1. trigonal VWSi2C4 (P3m1, no. 156): SG4 formation energy 0.1 eV per atom